First-principles data

formula  space group  method  result
Li₂GeP₂  I4̄2d  HSE06  volume of the conventional unit cell 367.8 Å³; number of formula units Z 4
ZrV3B8  P6/mmm  PBEsol  cell volume 98.92 Å³; number of atoms in the cell 12; volume per atom 8.243 Å³
BiRuF₇  Pnnm  r²SCAN+rVV10  cell volume V 497.2 Å³; number of atoms in the cell 36
Pu₂SOF₂  P4̄m2  PBEsol  unit cell volume (6 atoms) 99.59 Å³; volume per atom 16.60 Å³